{"compound": "Ru4Ir5", "space_group": "I4/mmm, tetragonal", "method": "r2SCAN", "11 component of the elastic stiffness tensor in Voigt notation [GPa]": 709, "12 component of the elastic stiffness tensor in Voigt notation [GPa]": 140, "13 component of the elastic stiffness tensor in Voigt notation [GPa]": 239, "33 component of the elastic stiffness tensor in Voigt notation [GPa]": 612, "44 component of the elastic stiffness tensor in Voigt notation [GPa]": 292, "66 component of the elastic stiffness tensor in Voigt notation [GPa]": 189}
{"compound": "Y3Cu2Zn7", "space_group": "R-3m, rhombohedral", "method": "r2SCAN", "worst-axis resistivity scaling figure of merit ρ0 × λ [×10⁻¹⁶ Ω m²]": 15.5}
{"compound": "Ba2TaN3", "space_group": "C2/c", "system": "(010) surface", "method": "r2SCAN", "r2SCAN E_ads(H2, molecular) [eV]": -0.13}
{"compound": "Ta2GaC", "space_group": "R3m", "method": "LAK", "enthalpy of formation [eV/atom]": -0.56}
{"compound": "perovskite EuPdH3", "system": "(110)-oriented surface, a half-occupied layer of H termination above EuPdH", "method": "r2SCAN", "atom-projected moment m of the Eu atoms closest to the surface [μ_B]": 6.70}
{"compound": "CeHfO4", "space_group": "Fd-3m, cubic", "system": "ion: Cu, by: interstitial, directions: 1", "method": "r2SCAN (on a learned potential's structures, which DFT didn't relax again where its forces were small, with any size correction from that potential's own relaxations)", "migration energy Em of Cu_i along the easiest route [eV]": 1.82}
{"compound": "BeSiP2", "space_group": "I-42d, tetragonal", "method": "r2SCAN", "remark": "signs depend on the cell's orientation", "bare electronic contribution to r63 [pm/V]": -1.07, "bare electronic contribution to r41 [pm/V]": -1.06}
{"compound": "Na6MnO4", "space_group": "P6_3mc, hexagonal", "method": "r2SCAN+U", "root-mean-square displacement of sodium along the c axis at 298 K [Å]": 0.123, "rms displacement of Na perpendicular to c at 298 K [Å]": 0.126, "root-mean-square displacement of manganese along the c axis at 298 K [Å]": 0.089, "rms displacement of Mn perpendicular to c at 298 K [Å]": 0.091, "root-mean-square displacement of oxygen along the c axis at 298 K [Å]": 0.103, "rms displacement of O perpendicular to c at 298 K [Å]": 0.114}
{"compound": "EuCa3Zn2", "space_group": "P4mm, tetragonal", "method": "PBEsol", "softest optical mode frequency at q = 0 (negative if unstable) [cm^-1]": 46.59}
{"compound": "Ba2RhPdBi4", "space_group": "Amm2, orthorhombic", "method": "r2SCAN+rVV10", "remark": "metallic, and in good metals electrons carry most of the heat", "bulk modulus divided by modulus of rigidity": 2.61, "compressional wave velocity [km s⁻¹]": 3.07, "transverse speed of sound [km s⁻¹]": 1.55, "average elastic wave velocity vm [km s⁻¹]": 1.74, "θ_Debye [K]": 166, "minimum lattice thermal conductivity [W/m-K]": 0.36}
{"compound": "Ta5VC3", "space_group": "P3m1, trigonal", "system": "neutral vanadium-on-Ta antisite (site 3 of 5), 36-atom cell", "method": "HSE06", "electronic DOS in a window of about ±0.4 eV centered on the Fermi energy [states/eV per atom]": 0.253}
{"compound": "W3Si4", "space_group": "I4/mmm, tetragonal", "system": "(110)-oriented surface, W3Si4 termination above W3Si4", "method": "r2SCAN", "outward displacement of the outermost W atoms relative to the slab centre [Å]": -0.12, "outward displacement of the outermost Si atoms relative to the slab centre [Å]": 0.09}
{"compound": "Ca2Ni3Sn5", "space_group": "Ibam", "method": "r2SCAN", "Drude plasma energy ħΩ_p [eV]": 3.38, "RMS Fermi velocity [×10⁵ m/s]": 4.87, "ρλ [×10⁻¹⁶ Ω m²]": 22.4, "lowest Drude plasma frequency [eV]": 3.32, "maximum plasma frequency [eV]": 3.45, "electrical resistivity times electron mean free path (ρ·λ) for transport along the best axis [×10⁻¹⁶ Ω m²]": 21.7}
{"compound": "SnTe3O8", "space_group": "Ia-3, cubic", "system": "Cl_O, site 48e at 0.07 0.14 0.6, in the growth that favours it most", "method": "r2SCAN with HSE06 band edges", "formation energy ΔEf with the Fermi level at the center of the bandgap [eV]": 1.33}
{"compound": "CePdCl6", "space_group": "P-1, triclinic", "method": "r2SCAN + SOC", "valence-band spin splitting [meV]": 0.00, "k-linear spin-splitting coefficient of the valence band [eV Å]": 0.00, "conduction-band spin splitting Δc [meV]": 0.00, "conduction band spin splitting parameter αc [eV Å]": 0.00}
{"compound": "Cu2MoSe4", "space_group": "P-42m, tetragonal", "method": "HSEsol", "calculated band gap [eV]": 1.33}
{"compound": "Ba5As4", "space_group": "Cmce, orthorhombic", "method": "r2SCAN+rVV10", "average Bader charge of Ba [e]": 1.27, "average Bader charge of As [e]": -1.58}
{"compound": "NaSeO2Cl", "space_group": "P2_1/m, monoclinic", "method": "r2SCAN", "electric field gradient Vzz at Na [×10²¹ V/m²]": 0.46, "Na quadrupolar asymmetry parameter ηQ": 0.19, "abs(CQ) for Na [MHz]": 1.15, "Na NQR frequency ν_NQR (highest line) [MHz]": 0.578, "electric field gradient Vzz at Se [×10²¹ V/m²]": -41.0, "Se quadrupolar asymmetry parameter ηQ": 0.51}
{"compound": "Y12Co6Zn", "space_group": "Im-3, cubic", "method": "r2SCAN", "Bader volume averaged over Y sites [Å3]": 20.3, "Bader volume averaged over Co sites [Å3]": 26.0, "Bader volume averaged over Zn sites [Å3]": 41.2}
{"compound": "Ag2O", "space_group": "R-3m", "method": "rev-vdW-DF2", "electronic DOS in a window of about ±0.2 eV centered on the Fermi energy [states/eV per atom]": 0.729}
{"compound": "Ba2ZrTiS6", "space_group": "R-3m", "system": "electrons", "method": "r2SCAN + SOC", "remark": "The undoped crystal's own electrons and holes change the coefficient by 10 μV/K or more up to 10¹⁸ per cm³ at 300 K, up to 10¹⁹ at 600 K and up to 10²⁰ at 900 K, and the second set's often at heavier doping and lower temperature too. Those values hang on the gap, and on giving electrons and holes the same relaxation time. r2SCAN usually makes a gap too narrow. HSE06 gives these bands a gap of 0.64 eV", "Seebeck coefficient at 300 K and a carrier concentration of 1e+18 cm⁻³ [μV/K]": -289, "Seebeck coefficient at 300 K and a carrier concentration of 1e+19 cm⁻³ [μV/K]": -149, "Seebeck coefficient at 300 K and a carrier concentration of 1e+20 cm⁻³ [μV/K]": -53, "Seebeck coefficient at 300 K and a carrier concentration of 1e+21 cm⁻³ [μV/K]": -38}
{"compound": "TiPt4S3Se7", "space_group": "P3m1, trigonal", "system": "neutral v_Se (site 1 of 7), 45-atom cell, from the pure elements", "method": "N12", "remark": "doubtful: it includes the strain energy of another functional's geometry", "formation enthalpy [eV]": 1.45}
{"compound": "WFeB3", "space_group": "Cmcm, orthorhombic", "method": "r2SCAN", "net magnetization [μB/atom]": 0.00}
{"compound": "LiHfRhSn", "space_group": "F-43m, cubic", "method": "SCAN", "enthalpy of formation [eV/atom]": -0.88}